Computed values

| crystal | space group | system | lab value | functional | remark | result |
|---|---|---|---|---|---|---|
| calcium zinc fluoride (CaZn2F6) | No. 162 | (10-11) face, F-terminated, with F and Zn beneath, from the bulk band edges | - | HSE | - | surface electron affinity 2.56 eV |
| Ti-V-Bi compound Ti4VBi2 | No. 140 | - | - | r²SCAN | - | number of electrons in occupied 6p states per Bi atom 3.8; occupied Bi 6p band centre relative to EF -2.63 eV |
| ordered Ga0.75Al1.25O3 | No. 146 | temperature: 300 | - | r²SCAN | - | highest principal lattice thermal conductivity (LTC) at 300 K from an r2SCAN phonon BTE calculation 15.62 W m⁻¹ K⁻¹; isotopically pure average lattice thermal conductivity at 300 K (r2SCAN, BTE) 13.74 W m⁻¹ K⁻¹; proportion of heat-carrying phonon scattering due to four-phonon interactions in an r2SCAN BTE calculation at 300 K 2.8 %; phonon mean-free-path at a normalised accumulated thermal conductivity of 0.5 at 300 K (Peierls–Boltzmann equation, r²SCAN) 91.4 nm; κ_lat along the a axis at 300 K from the phonon Boltzmann equation in r2SCAN 12.68 W m⁻¹ K⁻¹; phonon thermal conductivity along b at 300 K from r²SCAN Boltzmann transport calculations 12.68 W m⁻¹ K⁻¹ |
| La-Ni-Au-Sn compound LaNiAuSn2 | No. 67 | bismuth at the tin position (5-fold site), 1 in 12 | - | SG4 | doubtful: it includes the strain energy of another functional's geometry | substitution energy 0.56 eV |
| iron palladium telluride (FePdTe4) | No. 10 | - | - | HSE | - | calculated energy gap 0.00 eV |
| Pd-Cu-Hg compound Pd2CuHg | No. 123 | - | - | r²SCAN | - | compression modulus 149 GPa |
| Y2AuAl | P4/mmm | - | - | r²SCAN | - | mean imaginary part of the interband dielectric function from 800 to 2500 nm 19 |
| CaPt2Si | Pnma | - | - | r²SCAN | - | shortest Pt–Si distance 2.46 Å; shortest Ca–Pt distance 2.93 Å |
| S2Se4Ti3 | No. 164 | - | - | rev-vdW-DF2 | - | density of states within about 0.2 eV of the Fermi energy 0.312 states/eV per atom |
| VS2N3Cl2 | P-1 | P substituting for N (next to 1 S and 1 V), 16.7% P | - | TM | doubtful: differences from other cells or methods may come from unequal k-meshes, smearings or other settings | largest local spin magnetic moment μ_spin 0.960 Bohr magnetons |
| Ba2TmRuO6 | Fm-3m | - | - | r²SCAN | 4f levels left out; 4f moments left out | linear pressure coefficient of Eg -9.2 meV/GPa; calculated V(dE_g/dV) 1.43 eV; calculated change in the smallest direct energy gap per unit volumetric strain 1.23 eV; d ln M/d ln V 0.16; bulk modulus 155 GPa |
| GeIn2N4Zn | No. 121 | - | - | r2SCAN with spin–orbit coupling | The undoped crystal's own electrons and holes change the coefficient by 10 μV/K or more up to 10¹⁹ per cm³ at 900 K, and the second set's often at heavier doping and lower temperature too. Those values hang on the gap, and on giving electrons and holes the same relaxation time. r2SCAN usually makes a gap too narrow. HSE06 gives these bands a gap of 1.54 eV | intrinsic thermopower at 600 K -496 uV/K; intrinsic thermopower at 900 K -317 uV/K |
| As3O9Ru | No. 2 | - | - | r²SCAN | - | magnetic moment per atom 0.00 Bohr magnetons per atom |
| calcium copper oxide (Ca5Cu6O12) | No. 13 | - | - | r2SCAN+U | - | formation enthalpy -1.88 eV/atom |
| lithium cadmium telluride (Li2CdTe2) | No. 11 | at 1.5 GPa | - | r²SCAN | doubtful | harmonic mean of the directional hole effective masses 0.424 m0 |
| CaCuO12P4 | No. 15 | - | - | r²SCAN | - | centroid of the Ca-projected phonon DOS 227 cm⁻¹; centroid of the Cu-projected phonon DOS 185 cm⁻¹; centroid of the P-projected phonon DOS 637 cm⁻¹; centroid of the O-projected phonon DOS 527 cm⁻¹ |
| hcp Re | No. 194 | - | shear modulus 174.5 GPa (296 K), Young's modulus 463 GPa (hcp), Poisson's ratio 0.26 (hcp), C11 613 GPa (hcp, single crystal), C12 270 GPa (single crystal, 298 K), C13 206 GPa (single crystal, 298 K, adiabatic) | vdW-DF-cx | - | G_iso 184 GPa; effective isotropic Young modulus Y 478 GPa; ν (polycrystalline) 0.296; elastic modulus C11 649 GPa; elastic modulus C12 288 GPa; elastic modulus C13 231 GPa |
| calcium nickel silver arsenide (Ca2Ni3AgAs4) | No. 115 | - | - | r²SCAN | - | formation enthalpy -0.64 eV/atom |
| yttrium cobalt platinum oxide (Y2CoPtO6) | No. 14 | - | - | r2SCAN+U | - | Curie temperature TC 9.7 K; mean-field ordering temperature 12 K; θCW 12 K; energy span of the magnon dispersion 3.5 meV; magnon stiffness 11 meV Å²; exchange constant A 0.12 pJ/m |
| HfRhIrAl | F-43m | - | - | r²SCAN | - | DOS at EF with SOC 0.64 per eV per atom; E_coh (SOC) 6.37 eV/atom |
| Ir-Ni compound IrNi | No. 141 | (001) face, 11.2 Å film | - | r²SCAN | - | density of states within about 0.2 eV of the Fermi energy 1.393 states/eV per atom |
| C6H5O4N3 | P-1 | - | - | a fit to the RPA's screening (on r2SCAN's bands) | - | inverse screening length 1.30 Å⁻¹ |
| WO3 | P21/c | Sn on W's site | - | r2SCAN with HSE06 band edges | - | no-phonon line energy for electron trapping by the defect in charge state -1 1.94 eV |
| rubidium silver carbide (RbAgC2) | No. 131 | - | - | r2SCAN+rVV10 | doubtful: it relaxed to a cell whose proportions differ from the given one's by over 8% | cell volume per atom 25.7 Å³/atom |
| LaSc5Zn4 | - | (101) film, about 10 Å thick (on the ordered crystal's own axes), with Zr for the outermost Sc | - | HISS | - | density of states within about 0.2 eV of the Fermi energy 0.555 states/eV per atom |
| Mg-Sc-Ag compound MgSc3Ag2 | No. 123 | - | - | PET-MAD-S 1.6 (machine-learned potential) | without LO-TO splitting | ω_max(Γ) 262 cm⁻¹ |
| Sc2Co3Zn | P63/mmc | - | - | r²SCAN | - | ωp 3.16 eV; rms electron group velocity at EF 3.27 ×10⁵ m/s; ρλ 17.3 ×10⁻¹⁶ Ω m²; min. plasma freq. 2.86 eV; max. plasma freq. 3.71 eV; resistivity–mean free path product along the best axis 13.2 ×10⁻¹⁶ Ω m² |
| NaO12Sb3Sr4 | No. 14 | at 300 K | - | r²SCAN | - | cubic-to-harmonic force ratio in percent at classical thermal displacements 15; percent of heat-carrying phonon scattering due to four-phonon processes 9; percentage of κ_lat carried by phonon coherences 25 |
| Fe-Co-Ni compound Fe2Co3Ni | No. 65 | - | - | r²SCAN | - | d ln M/d ln V 0.47; bulk modulus 200 GPa |
| B12MgSi2 | No. 62 | - | - | r²SCAN | - | average atomic basin volume of magnesium from Bader analysis 5.3 Å3; average atomic basin volume of silicon from Bader analysis 9.1 Å3; average atomic basin volume of boron from Bader analysis 9.8 Å3 |
| nickel gallium arsenide (Ni14GaAs) | No. 123 | - | - | r²SCAN | - | N(EF) 1.18 per eV per atom |
| KNaO5SmTa | No. 129 | at 300 K | - | r²SCAN | - | 50% quantile of the κL-weighted phonon frequency distribution 46 cm⁻¹; 90% quantile of the κL-weighted phonon frequency distribution 256 cm⁻¹ |